Simulation summary

Calculations on OPd2Zr6 [P21/c] with r2SCAN yield a plasma frequency of 1.34 eV, a rms Fermi velocity of 1.43 ×10⁵ m/s, a resistivity times mean free path of 44.0 ×10⁻¹⁶ Ω m², a lowest plasma frequency of 1.15 eV, a highest plasma frequency of 1.50 eV and a resistivity times mean free path along best axis of 36.0 ×10⁻¹⁶ Ω m². With r2SCAN+rVV10, we obtain for TiV2Te6 [C2/m] a plasma frequency of 2.47 eV, a rms Fermi velocity of 3.80 ×10⁵ m/s, a resistivity times mean free path of 38.4 ×10⁻¹⁶ Ω m², a lowest plasma frequency of 1.85 eV, a highest plasma frequency of 2.94 eV and a resistivity times mean free path along best axis of 28.3 ×10⁻¹⁶ Ω m². With r2SCAN, we obtain for Ba2IrGa6 [P-3m1] a plasma frequency of 3.29 eV, a rms Fermi velocity of 5.16 ×10⁵ m/s, a resistivity times mean free path of 24.6 ×10⁻¹⁶ Ω m², a lowest plasma frequency of 3.14 eV, a highest plasma frequency of 3.36 eV and a resistivity times mean free path along best axis of 23.7 ×10⁻¹⁶ Ω m². Calculations on Au6Ca5La [Cmmm] with r2SCAN yield a plasma frequency of 4.76 eV, a rms Fermi velocity of 5.72 ×10⁵ m/s, a resistivity times mean free path of 13.3 ×10⁻¹⁶ Ω m², a lowest plasma frequency of 4.53 eV, a highest plasma frequency of 4.96 eV and a resistivity times mean free path along best axis of 12.1 ×10⁻¹⁶ Ω m². Calculations on Cr2Ni5Ru [Immm] with r2SCAN yield a plasma frequency of 4.11 eV, a rms Fermi velocity of 2.77 ×10⁵ m/s, a resistivity times mean free path of 9.09 ×10⁻¹⁶ Ω m², a lowest plasma frequency of 4.01 eV, a highest plasma frequency of 4.17 eV and a resistivity times mean free path along best axis of 8.85 ×10⁻¹⁶ Ω m². With r2SCAN, we obtain for IrLa2Pt3Sn4 [P-4m2] a plasma frequency of 3.81 eV, a rms Fermi velocity of 4.63 ×10⁵ m/s, a resistivity times mean free path of 16.6 ×10⁻¹⁶ Ω m², a lowest plasma frequency of 2.22 eV, a highest plasma frequency of 4.39 eV and a resistivity times mean free path along best axis of 12.6 ×10⁻¹⁶ Ω m². Calculations on ScFe2Si2 [I4/mmm] with r2SCAN yield a plasma frequency of 4.24 eV, a rms Fermi velocity of 5.41 ×10⁵ m/s, a resistivity times mean free path of 16.3 ×10⁻¹⁶ Ω m², a lowest plasma frequency of 3.70 eV, a highest plasma frequency of 5.15 eV and a resistivity times mean free path along best axis of 12.9 ×10⁻¹⁶ Ω m². Calculations on CoNi2Pt [I4/mmm] with r2SCAN yield a plasma frequency of 6.34 eV, a rms Fermi velocity of 4.18 ×10⁵ m/s, a resistivity times mean free path of 6.44 ×10⁻¹⁶ Ω m², a lowest plasma frequency of 6.32 eV, a highest plasma frequency of 6.35 eV and a resistivity times mean free path along best axis of 6.35 ×10⁻¹⁶ Ω m². Calculations on La2YCoBi [P4/mmm] with r2SCAN+rVV10 yield a plasma frequency of 3.62 eV, a rms Fermi velocity of 4.31 ×10⁵ m/s, a resistivity times mean free path of 18.1 ×10⁻¹⁶ Ω m², a lowest plasma frequency of 2.69 eV, a highest plasma frequency of 4.00 eV and a resistivity times mean free path along best axis of 15.3 ×10⁻¹⁶ Ω m². Calculations on AuBa2Sn2 [C2/m] with r2SCAN yield a plasma frequency of 1.93 eV, a rms Fermi velocity of 2.75 ×10⁵ m/s, a resistivity times mean free path of 40.2 ×10⁻¹⁶ Ω m², a lowest plasma frequency of 1.29 eV, a highest plasma frequency of 2.54 eV and a resistivity times mean free path along best axis of 26.6 ×10⁻¹⁶ Ω m². Calculations on Am2MnO7Sb [Imma] with r2SCAN+U yield a plasma frequency of 0.98 eV, a rms Fermi velocity of 1.04 ×10⁵ m/s, a resistivity times mean free path of 63.4 ×10⁻¹⁶ Ω m², a lowest plasma frequency of 0.60 eV, a highest plasma frequency of 1.36 eV and a resistivity times mean free path along best axis of 44.2 ×10⁻¹⁶ Ω m². Calculations on CoPt3 [P-6m2] with r2SCAN yield a plasma frequency of 7.08 eV, a rms Fermi velocity of 5.24 ×10⁵ m/s, a resistivity times mean free path of 6.31 ×10⁻¹⁶ Ω m², a lowest plasma frequency of 5.31 eV, a highest plasma frequency of 7.81 eV and a resistivity times mean free path along best axis of 5.33 ×10⁻¹⁶ Ω m². Calculations on Sr3Pt2 [R-3] with r2SCAN yield a plasma frequency of 2.07 eV, a rms Fermi velocity of 3.58 ×10⁵ m/s, a resistivity times mean free path of 43.2 ×10⁻¹⁶ Ω m², a lowest plasma frequency of 1.86 eV, a highest plasma frequency of 2.44 eV and a resistivity times mean free path along best axis of 33.4 ×10⁻¹⁶ Ω m². With r2SCAN, we obtain for YAgSi [P21/m] a plasma frequency of 1.10 eV, a rms Fermi velocity of 3.24 ×10⁵ m/s, a resistivity times mean free path of 139 ×10⁻¹⁶ Ω m², a lowest plasma frequency of 0.76 eV, a highest plasma frequency of 1.52 eV and a resistivity times mean free path along best axis of 79.5 ×10⁻¹⁶ Ω m². Calculations on Pt4RhZn5 [P4/mmm] with r2SCAN yield a plasma frequency of 5.32 eV, a rms Fermi velocity of 7.29 ×10⁵ m/s, a resistivity times mean free path of 14.0 ×10⁻¹⁶ Ω m², a lowest plasma frequency of 4.63 eV, a highest plasma frequency of 5.63 eV and a resistivity times mean free path along best axis of 11.7 ×10⁻¹⁶ Ω m². Calculations on V3WIr4 [Cmmm] with r2SCAN yield a plasma frequency of 5.10 eV, a rms Fermi velocity of 4.33 ×10⁵ m/s, a resistivity times mean free path of 9.03 ×10⁻¹⁶ Ω m², a lowest plasma frequency of 3.99 eV, a highest plasma frequency of 5.87 eV and a resistivity times mean free path along best axis of 6.63 ×10⁻¹⁶ Ω m².